Calculated properties

1. HfZrTiNi3Sn3 (Cm): DFT-PBEsol unit cell volume 325.0 Å³, number of atoms in the cell 18
2. AlSiO₃ (P-31m): r2SCAN+rVV10 unit cell volume (10 atoms) 106.8 Å³, volume per atom 10.68 Å³
3. Sr₂PtZn (R3m): r2SCAN+rVV10 unit cell volume (hexagonal axes, 12 atoms) 389.8 Å³
4. B2 YAu (Pm-3m): DFT-PBE unit cell volume (Z = 1) 46.79 Å³